At the DFT (r2SCAN) level, trigonal MoTaCN [P3m1] shows a DOS within ~0.2 eV of EF of 0.256 states/eV per atom and an average electron speed at the Fermi level of 3.751 10⁵ m/s.
At the DFT (r2SCAN) level, orthorhombic Ni3Nb2Sb3 [Imm2] shows a volume of 19 Å^3/atom.